First-principles data

- trigonal CsAsP2O8 (P-3): hybrid DFT (HSE06) computed lowest direct bandgap 5.60 eV, computed band gap including spin-orbit coupling 5.46 eV
- tetragonal LaCoRuP2 (I-4m2): DFT (r2SCAN) formation energy -1.06 eV/atom
- Hf3NiRh2 (P4/mmm): DFT (r2SCAN) computed energy band gap 0.00 eV
- trigonal Ca4Ta2O9 (P-3c1): DFT (r2SCAN) atomisation energy per atom including spin-orbit effects 6.59 eV/atom